Calculated properties

formula & symmetry & functional & electrons per atom (filled shells, Cs 5p) & band centre from the valence band top (filled shells, Cs 5p) [eV] & electrons per atom (filled shells, Tc 4d) & band centre from the valence band top (filled shells, Tc 4d) [eV] & electrons per atom (filled shells, F 2p) & band centre from the valence band top (filled shells, F 2p) [eV] \\
\hline
orthorhombic Tc2CsF11 & #72 & DFT-r2SCAN & 6.0 & -5.79 & 4.2 & -4.51 & 5.5 & -4.00 \\